{"compound": "GaHf₂Sb(100) slab", "space_group": "No. 4", "method": "r2SCAN+rVV10", "surface energy σ [J/m^2]": 0.78}
{"compound": "Zn₄MgS₅(112̄1) slab", "space_group": "No. 156", "method": "r2SCAN", "surface energy σ [J/m^2]": 0.60}